r2SCAN with spin–orbit coupling predicts that holes in Cu2InBSe4 in I-4 (remark: The undoped crystal's own electrons and holes change the coefficient by 10 μV/K or more up to 10¹⁸ per cm³ at 900 K, and the second set's often at heavier doping and lower temperature too. Those values hang on the gap, and on giving electrons and holes the same relaxation time. r2SCAN usually makes a gap too narrow. HSE06 gives these bands a gap of 1.63 eV) has a 900 K Seebeck coefficient when doped to 1e+18 carriers per cubic centimeter of 435 uV/K, a 900 K Seebeck coefficient when doped to 1e+19 carriers per cubic centimeter of 580 uV/K, a 900 K Seebeck coefficient when doped to 1e+20 carriers per cubic centimeter of 388 uV/K and a 900 K Seebeck coefficient when doped to 1e+21 carriers per cubic centimeter of 198 uV/K.
r2SCAN with spin–orbit coupling gives mobile electrons in Li$_{2}$PtO$_{3}$ in C2/m, no. 12 a 900 K Seebeck coefficient when doped to 1e+18 carriers per cubic centimeter of -775 uV/K, a 900 K Seebeck coefficient when doped to 1e+19 carriers per cubic centimeter of -577 uV/K, a 900 K Seebeck coefficient when doped to 1e+20 carriers per cubic centimeter of -380 uV/K and a 900 K Seebeck coefficient when doped to 1e+21 carriers per cubic centimeter of -197 uV/K.